First-principles data

Within DFT-HSE06, Bi₄Ta₂O₁₁ (space group P1̄) is found to have a HSE06 electron DOS mass of 2.54 m_0, a HSE06 Fermi surface complexity factor for electrons of 1.2, a m_e* (HSE06, lightest direction) of 1.50 m_0, a m_e* (HSE06, heaviest direction) of 3.89 m_0, a minimum vertical separation between the two lowest conduction bands near the CBM (HSE06) of 0.05 eV and an assured electron complexity factor (HSE06) of 1.2.